Simulation summary

crystal, symmetry, theory, result
B2 AgMg, -, EAM (force field), unit cell volume (Z = 1) 39.34 Å³
τ-manganese aluminum, P4/mmm, LDA, unit cell volume (2 atoms) 24.52 Å³
C2TaZr3, C2/m, r2SCAN, unit cell volume (Z = 4) 391.3 Å³
Ba5O6Y, C2/m, r2SCAN, unit cell volume 469.7 Å³; number of atoms in the cell 24
InCu2Sb, P-6m2, PET-MAD-S 1.6 (machine-learned potential), unit cell volume (4 atoms) 74.84 Å³
AgBa2H2InP2, Pmna, r2SCAN, unit cell volume 706.6 Å³; number of atoms in the cell 32
C16H14N2O4, P-1, r2SCAN+rVV10, unit cell volume (36 atoms) 327.2 Å³; volume per atom 9.090 Å³
CaPoO3, P63, r2SCAN, unit cell volume (Z = 2) 190.1 Å³
RuB, P63/mmc, r2SCAN, unit cell volume 40.32 Å³; number of formula units Z 2
AlCuMgRb2Te4, C222, r2SCAN+rVV10, unit cell volume 573.5 Å³; number of atoms in the cell 18
F8Pb3Sr, R-3m, PBE0, "unit cell volume (hexagonal axes, 36 atoms) 620.6 Å³"
TaNbZn, P4/nmm, r2SCAN+SOC, unit cell volume (Z = 2) 101.7 Å³
IrB, P63/mmc, r2SCAN+SOC, unit cell volume (4 atoms) 41.67 Å³
As4Bi2SeTe8, Cm, r2SCAN+D3(BJ), unit cell volume 893.1 Å³; number of formula units Z 2
Ag5Cu, P4/mmm, PET-OMAD-S (machine-learned potential), unit cell volume 94.50 Å³; number of atoms in the cell 6; volume per atom 15.75 Å³
Au3Sb4Sc3, I-43d, r2SCAN, unit cell volume 894.0 Å³; number of atoms in the cell 40; volume per atom 22.35 Å³
CoN4TaZn3, P-1, r2SCAN, unit cell volume 866.2 Å³; number of atoms in the cell 72
manganese aluminum oxide spinel, Fd-3m, PBEsol, unit cell volume 547.3 Å³; number of atoms in the cell 56; volume per atom 9.774 Å³
Ag2SiO3 (silver metasilicate), Cmcm, PBEsol, unit cell volume (24 atoms) 342.6 Å³
CuGeZr, Pnma, r2SCAN, unit cell volume (Z = 4) 193.3 Å³; volume per atom 16.11 Å³
YNbO4 (yttrium niobate), P2/c, SevenNet-0 (machine-learned potential), unit cell volume (Z = 2) 152.2 Å³
AgLaSSe, R-3m, r2SCAN+rVV10, "unit cell volume (hexagonal axes, Z = 6) 604.6 Å³"
alpha-cesium perrhenate, -, r2SCAN, unit cell volume 515.6 Å³; number of formula units Z 4
tetragonal lanthanum oxyfluoride, -, r2SCAN+rVV10, unit cell volume (Z = 2) 93.96 Å³